Computed values

formula & symmetry & theory & remark & result \\
\hline
CuInI$_{4}$ & P$\bar{4}$3m & r2SCAN+rVV10 & - & total spin moment per formula unit 0.00 μB \\
α-MnAs & P63/mmc & DFT (LDA) & in its own antiferromagnetic order & total spin moment 0.00 μB per formula unit \\
AlC & P$\bar{3}$ & r2SCAN+rVV10 & - & net magnetisation per formula unit 0.00 μ_B \\
R-Nb2O5 & C2/m & DFT-r2SCAN & - & magnetic moment per formula unit 0.00 μB \\
Cr$_{2}$Ga$_{2}$GeO$_{8}$ & C2/m & DFT-r2SCAN & another spin order may be lower & magnetic moment 5.99 μB per formula unit \\
monoclinic brownmillerite KBiFe$_{2}$O$_{5}$ & - & r2SCAN+U & - & total magnetic moment 0.00 μB/formula unit \\
La3PbC & Pm-3m & DFT-r2SCAN & - & magnetic moment per formula unit 0.00 μB \\
Pm$_{3}$BiO$_{6}$ & Ia$\bar{3}$ & DFT-r2SCAN & 4f moments left out & total magnetization 0.00 μB per formula unit \\
rock salt scandium nitride & - & DFT-r2SCAN & - & total magnetic moment 0.00 μB per formula unit \\
Zn$_{2}$Al$_{2}$PN$_{5}$ & Pmmn & r2SCAN+rVV10 & - & total magnetic moment 0.00 μB per formula unit \\
Pt4Cu3Si & Im-3m & DFT-r2SCAN & - & total magnetic moment per formula unit 0.00 μB \\
NaSr4O4F & I4/m & HSEsol & - & magnetic moment 0.00 μB/formula unit \\